Simulation summary

| crystal | symmetry | functional | result |
|---|---|---|---|
| yttrium nickel phosphide (YNi3P2) | #12 | DFT-r2SCAN | conventional cell volume 479.5 Å³; number of atoms in the cell 36 |
| MgGaAlSiN4 | #82 | r2SCAN+rVV10 | cell volume V (16 atoms) 170.7 Å³ |
| L12 LuPt3 | Pm-3m | DFT-r2SCAN | unit cell volume (Z = 1) 66.52 Å³ |
| FeVO4 | Cmcm | DFT-PBEsol | volume of the conventional unit cell 281.7 Å³; number of atoms in the cell 24; volume per atom 11.74 Å³ |
| La-Cu compound LaCu3 | #62 | DFT-r2SCAN | unit cell volume 280.8 Å³; number of atoms in the cell 16; volume per atom 17.55 Å³ |
| Mg-Ni-Sc compound MgNiSc2 | #123 | DFT-r2SCAN | conventional cell volume (4 atoms) 75.16 Å³ |
| HoPO4 | #141 | r2SCAN+D3 | unit cell volume (24 atoms) 279.8 Å³ |
| zirconium titanium oxide (ZrTi3O8) | #21 | DFT-PBE | volume of the unit cell 298.1 Å³; number of formula units Z 2 |
| wurtzite CdO | P63mc | DFT-PBEsol | unit-cell volume 64.34 Å³; number of atoms in the cell 4 |
| cesium titanium fluoride (Cs2TiF6) | #225 | DFT-PBEsol | volume of the unit cell 727.6 Å³; number of atoms in the cell 36 |
| Sr-åkermanite (Sr2MgSi2O7) | - | DFT-PBEsol | volume of the conventional unit cell 330.7 Å³; number of atoms in the cell 24; volume per atom 13.78 Å³ |
| Na4TeO5 | P-1 | DFT-r2SCAN | unit cell volume 242.6 Å³; number of atoms in the cell 20 |
| NiFe2VO6 | P21 | DFT-r2SCAN | unit cell volume (Z = 2) 197.0 Å³ |
| gillespite I (BaFeSi4O10) | - | optB86b-vdW | cell volume 924.2 Å³; number of formula units Z 4; volume per atom 14.44 Å³ |
| lanthanum titanium oxide (LaTiO3) | #12 | DFT-PBEsol | volume of the conventional unit cell 295.4 Å³; number of atoms in the cell 20 |
| YB6 | Pm-3m | DFT-PBE | conventional cell volume (7 atoms) 68.63 Å³ |
| cadmium lead arsenide (Cd2PbAs2) | #164 | r2SCAN+rVV10 | unit-cell volume 124.9 Å³; number of atoms in the cell 5; volume per atom 24.98 Å³ |
| KBa4Sr3Ir4Ta4O24 | #215 | DFT-r2SCAN | cell volume V 518.8 Å³; number of atoms in the cell 40 |
| Pt3Pd4Ge4 | P3m1 | PET-OMat-S (machine-learned potential) | conventional cell volume 186.5 Å³; number of atoms in the cell 11 |
| Hg2Zn2Se3S | C2 | r2SCAN+rVV10 | volume of the conventional unit cell (16 atoms) 393.1 Å³ |
| Si7C | #6 | DFT-HSE06 | unit cell volume 137.9 Å³; number of atoms in the cell 8 |
| Cd2Ga3P3Se2 | #36 | r2SCAN+rVV10 | unit-cell volume 3675 Å³; number of atoms in the cell 160 |
| niobium arsenide (NbAs) | #186 | DFT-PBE | cell volume 83.67 Å³; number of atoms in the cell 4 |
| Sc2Be2C2S | #194 | DFT-r2SCAN | volume of the unit cell 161.7 Å³; number of atoms in the cell 14 |
| Ba(SeCN)2 | #15 | r2SCAN+rVV10 | conventional cell volume (28 atoms) 629.4 Å³; volume per atom 22.48 Å³ |
| MnP-type NiSi | Pnma | DFT-PBEsol | unit cell volume (Z = 4) 94.45 Å³; volume per atom 11.81 Å³ |
| Ca-Zn-Al compound Ca6ZnAl | #139 | PET-OMat-S (machine-learned potential) | unit cell volume 540.2 Å³; number of atoms in the cell 16; volume per atom 33.76 Å³ |
| AlSb | F-43m | PBE+D4 | unit cell volume (Z = 4) 233.1 Å³ |
| 3R-Nb2CS2 | - | r2SCAN+rVV10 | volume of the conventional unit cell (hexagonal axes) 239.8 Å³; number of atoms in the cell 15; volume per atom 15.99 Å³ |
| Yb2NbAsO8 | I-4m2 | DFT-r2SCAN | unit-cell volume (24 atoms) 317.5 Å³ |
| Ir-Cu-Ag compound IrCu4Ag | #156 | DFT-PBEsol | unit cell volume 77.41 Å³; number of formula units Z 1 |
| barium lutetium oxide (Ba3Lu2O6) | #139 | r2SCAN+rVV10 | volume of the unit cell 390.5 Å³; number of formula units Z 2 |